crystal & symmetry & system & experiment & method & remark & result \\
\hline
YScGa2N4 & P4mm & - & - & GGA-PBE & doubtful & hole effective mass (harmonic mean over directions) 0.390 m_e \\
ordered Ge$_{0.25}$Si$_{0.75}$ & Cmcm & +4.5% uniaxial strain parallel to [001] & - & r²SCAN & - & calculated energy gap 0.28 eV \\
ScAs & P63/mmc & - & ScAs (Fm-3m): cohesive energy 227 kcal/mol (six-coordinate structure) & GGA-PBE & - & calculated density 4.68 g/cm^3; energy relative to competing phases 76 meV per atom; cohesive energy E$_{c}$ 4.85 eV per atom; electronic density of states at the Fermi level N(E$_{F}$) 0.16 per eV per atom \\
vacancy-ordered double perovskite rubidium hexachlorostannate & Fm-3m & - & - & GGA-PBEsol & - & minimum optical phonon frequency ω$_{min}$ at the Γ point (imaginary modes negative) 18.82 cm^-1 \\